Simulation summary

| crystal | space group | functional | result |
|---|---|---|---|
| NiRhPtAl | I-4m2 | DFT (r2SCAN) | field gradient Vzz (Ni) 5.80 ×10²¹ V/m²; field gradient's asymmetry (Ni) 0.00; quadrupole coupling size (Ni) 22.7 MHz; highest NQR line (Ni) 11.4 MHz; field gradient Vzz (Rh) 4.23 ×10²¹ V/m²; field gradient's asymmetry (Rh) 0.00 |
| Sc$_2$Mo$_4$Cu$_3$C$_3$ | C2/c | DFT (r2SCAN) | electrons per atom (filled shells, Sc 3d) 1.8; band centre from the Fermi level (filled shells, Sc 3d) -2.46 eV; electrons per atom (filled shells, Mo 4d) 5.2; band centre from the Fermi level (filled shells, Mo 4d) -3.28 eV; electrons per atom (filled shells, Cu 3d) 9.7; band centre from the Fermi level (filled shells, Cu 3d) -2.97 eV |